Simulation summary

According to r2SCAN, Ta₅C₃ (P6₃/mmc) has a cell volume per atom of 13.3 Å³/atom.

At the r2SCAN level, LuCu₄Al (Cmmm) shows a L* value of 84, an a* of 3, a b* value of 21 and a C*_ab of 21.

According to r2SCAN, ScNiPd (C2/m) has a 3d-projected electron count per Sc site in the occupied bands of 1.9, a centre of gravity of the occupied Sc 3d states with respect to the Fermi energy of -2.55 eV, a 3d-projected electron count per Ni site in the occupied bands of 8.9, a centre of gravity of the occupied Ni 3d states with respect to the Fermi energy of -1.66 eV, a 4d-projected electron count per Pd site in the occupied bands of 9.3 and a centre of gravity of the occupied Pd 4d states with respect to the Fermi energy of -3.63 eV.

According to r2SCAN, K₂TlVSe₄ (I-42m) (uniaxial strain ∥ [001]: -1%) has an E_strain of 0.502 meV/atom and an axial stress under uniaxial loading (tensile positive) of -0.530 GPa.

According to r2SCAN+rVV10, SrSc₂Te₄ (Cmcm) has a hole effective mass along [001] of 0.28 m_0, a hole effective mass along the b axis of 0.65 m_0 and a hole effective mass along the a axis of 1.0 m_0.

At the r2SCAN level, Fe3GeC (C2/c) shows a largest spin magnetic moment in an atom-centered sphere of 2.23 μ_B and an energy difference E_non-AM − E_AM between the most stable non-altermagnetic and altermagnetic orders of -17 meV per magnetic atom.

At the r2SCAN+rVV10 level, CsNaAg₂I₄ (I222) shows a mean Bader effective charge Q_B of Cs of 0.81 e, a mean Bader effective charge Q_B of Na of 0.86 e, a mean Bader effective charge Q_B of Ag of 0.29 e and a mean Bader effective charge Q_B of I of -0.56 e.

At the HSE06 level, Sc₂Pt₄Cu₂B (I4/mmm) (remark: without LO-TO splitting) shows a top zone-centre optical mode of 637 1/cm.